Simulation summary

DFT (PBEsol) gives Sc4Pd5In (P4/mmm) a unit cell volume of 173.8 Å³, a number of formula units Z of 1 and a volume per atom of 17.38 Å³.
DFT (PBEsol) predicts that UCuBi2 (P4/nmm) (remark: not the ground state) has a volume of the unit cell of 186.8 Å³, a number of formula units Z of 2 and a volume per atom of 23.35 Å³.
r2SCAN meta-GGA predicts that Cd3O2F2 (P21/c) has a cell volume (Z = 2) of 215.3 Å³.
r2SCAN meta-GGA gives MgNb3O8 (Cm) a unit cell volume (24 atoms) of 319.7 Å³ and a volume per atom of 13.32 Å³.
DFT (PBEsol) gives Ti3Ga (Pm-3n) a conventional cell volume of 125.5 Å³ and a number of atoms in the cell of 8.
PET-OMat-S (machine-learned potential) predicts that WPt2S4Te2 (C2/m) has a conventional cell volume of 434.3 Å³ and a number of formula units Z of 2.
MACE-MPA-0+D3(BJ) (machine-learned potential) predicts that WMoSSe3 (Pm) has a cell volume of 240.0 Å³ and a number of atoms in the cell of 12.
PET-OMat-S (machine-learned potential) gives AgRu (P4/mmm) a unit cell volume of 31.52 Å³ and a number of atoms in the cell of 2.
DFT (PBEsol) predicts that CoNiGeSi (Pmn21) has a unit cell volume of 97.74 Å³, a number of atoms in the cell of 8 and a volume per atom of 12.22 Å³.
DFT-LDA predicts that PtCu3 (Pm-3m) has a unit-cell volume of 47.65 Å³, a number of atoms in the cell of 4 and a volume per atom of 11.91 Å³.
MS2 predicts that Au3PS4 (P-43m) has a volume of the unit cell of 170.6 Å³ and a number of atoms in the cell of 8.
BEEF-vdW predicts that SrCaNI (P6_3mc) has a unit cell volume of 206.2 Å³, a number of formula units Z of 2 and a volume per atom of 25.77 Å³.
LAK gives MnPdAl2 (P4/mmm) (remark: doubtful) a unit cell volume of 58.94 Å³, a number of atoms in the cell of 4 and a volume per atom of 14.74 Å³.
r2SCAN-L gives FrCdAs (P-6m2) a unit cell volume of 109.5 Å³ and a number of atoms in the cell of 3.
N12 predicts that AuInTe2 (I-42d) has a volume of the conventional unit cell of 527.7 Å³ and a number of formula units Z of 4.
r2SCAN+D3(BJ) predicts that Mg4ZnO5 (I4/m) has a volume of the unit cell of 184.9 Å³ and a number of atoms in the cell of 20.